Zr<sub>2</sub>Nb<sub>3</sub>W in R-3m, rhombohedral | DFT-r2SCAN | mean interband ε2 from 800 to 2500 nm 44
La<sub>3</sub>Pt<sub>4</sub>Au<sub>2</sub> in C2/m, monoclinic | DFT-r2SCAN | mean interband ε2 from 800 to 2500 nm 25
TiNi<sub>2</sub>Au in Pmmn, orthorhombic | DFT-r2SCAN | mean interband ε2 from 800 to 2500 nm 34
La2Cu3Si3 in Amm2 | DFT-r2SCAN | mean interband ε2 from 800 to 2500 nm 26
CrMn<sub>2</sub>Ir in P4/mmm, tetragonal | DFT-r2SCAN | mean interband ε2 from 800 to 2500 nm 24
ordered Cu<sub>3</sub>Ga<sub>0.75</sub>Al<sub>0.25</sub> in P4/mmm, tetragonal | DFT-r2SCAN | mean interband ε2 from 800 to 2500 nm 9.7
Nb<sub>2</sub>PtBe<sub>2</sub> in P4/mbm, tetragonal | DFT-r2SCAN | mean interband ε2 from 800 to 2500 nm 37
ScNbZn<sub>17</sub> in R3m, rhombohedral | DFT-r2SCAN | mean interband ε2 from 800 to 2500 nm 43
V2AsN in P63/mmc | DFT-r2SCAN | mean interband ε2 from 800 to 2500 nm 38
TiNi<sub>2</sub>Si<sub>3</sub> in I4/mmm, tetragonal | DFT-r2SCAN | mean interband ε2 from 800 to 2500 nm 27
MoPt5 in Cmmm | DFT-r2SCAN | mean interband ε2 from 800 to 2500 nm 68
Zr<sub>2</sub>Ag<sub>2</sub>Zn<sub>15</sub> in R-3m, rhombohedral | DFT-r2SCAN | mean interband ε2 from 800 to 2500 nm 43